First-principles data

DFT-LDA run on cubic Ir2ZnGa (Fm-3m) finished: volume of the conventional unit cell = 212.7 Å³, number of formula units Z = 4, volume per atom = 13.30 Å³
r2SCAN+rVV10 run on tetragonal Cs3Sn2I7 (I4/mmm) finished: volume of the conventional unit cell = 1180 Å³, number of atoms in the cell = 24
DFT (PBE) run on trigonal Cu3P (tricopper phosphide) (P-3m1) finished: volume of the conventional unit cell (8 atoms) = 103.0 Å³
r2SCAN meta-GGA run on orthorhombic Y5PdIn2 (Pbam) finished: volume of the conventional unit cell = 439.7 Å³, number of atoms in the cell = 16, volume per atom = 27.48 Å³
MACE-MPA-0 (machine-learned potential) run on tetragonal La2CoSiO6 (P4/mmm) finished: volume of the conventional unit cell (10 atoms) = 114.3 Å³, volume per atom = 11.43 Å³
r2SCAN meta-GGA run on triclinic Cu2Ti5O11 (P-1) finished: volume of the conventional unit cell (Z = 2) = 457.6 Å³, volume per atom = 12.71 Å³
r2SCAN meta-GGA run on Rh4SbTe3 (Cmcm) finished: volume of the conventional unit cell = 632.3 Å³, number of formula units Z = 4
r2SCAN+rVV10 run on tetragonal ordered CuIn0.5Ga0.5S2 (I-42m) finished: volume of the conventional unit cell (16 atoms) = 313.4 Å³
r2SCAN meta-GGA run on orthorhombic BaNiP (Pnma) finished: volume of the conventional unit cell = 274.9 Å³, number of formula units Z = 4
PET-OMAD-S (machine-learned potential) run on trigonal ordered In0.5Ga0.5P0.25Sb0.75 (P3m1) finished: volume of the conventional unit cell = 233.0 Å³, number of atoms in the cell = 8
DFT (PBEsol) run on monoclinic MgCdZn4O6 (Cm) finished: volume of the conventional unit cell (24 atoms) = 300.1 Å³
r2SCAN meta-GGA run on SrMnIrP2 (I-4m2) finished: volume of the conventional unit cell (10 atoms) = 178.3 Å³, volume per atom = 17.83 Å³
MACE-MPA-0 (machine-learned potential) run on tetragonal ordered Ba0.5Sr0.5RuO3 (P4/mmm) finished: volume of the conventional unit cell (10 atoms) = 130.0 Å³, volume per atom = 13.00 Å³
PET-OMat-S (machine-learned potential) run on orthorhombic Ga3Al3N4As2 (Pmm2) finished: volume of the conventional unit cell = 174.3 Å³, number of formula units Z = 1
r2SCAN meta-GGA run on monoclinic CoNi9 (P21) finished: volume of the conventional unit cell = 424.4 Å³, number of atoms in the cell = 40
EAM (force field) run on orthorhombic MoPt5 (Cmmm) finished: volume of the conventional unit cell (12 atoms) = 182.5 Å³, volume per atom = 15.21 Å³
r2SCAN meta-GGA run on CaPdAlSi2 (I-4m2) finished: volume of the conventional unit cell (10 atoms) = 175.5 Å³
HSE06 hybrid DFT run on SnF2 (P41212) finished: volume of the conventional unit cell = 242.9 Å³, number of formula units Z = 4, volume per atom = 20.24 Å³
PET-OMat-S (machine-learned potential) run on rock salt potassium fluoride finished: volume of the conventional unit cell = 159.3 Å³, number of formula units Z = 4, volume per atom = 19.92 Å³
r2SCAN+rVV10 run on rhombohedral C3Bi (R-3m) finished: volume of the conventional unit cell (hexagonal axes) = 420.0 Å³, number of formula units Z = 6
r2SCAN meta-GGA run on orthorhombic MoFe5Pt6 (Immm) finished: volume of the conventional unit cell = 338.9 Å³, number of atoms in the cell = 24
r2SCAN meta-GGA run on IrPt2Al3 (Cmmm) finished: volume of the conventional unit cell = 169.4 Å³, number of atoms in the cell = 12
SG4 run on tetragonal Ru4RhAl5 (P4/m) finished: volume of the conventional unit cell = 131.5 Å³, number of atoms in the cell = 10, volume per atom = 13.15 Å³
r2SCAN meta-GGA run on orthorhombic CaLa2H4O2 (Imm2) finished: volume of the conventional unit cell (Z = 2) = 267.1 Å³, volume per atom = 14.84 Å³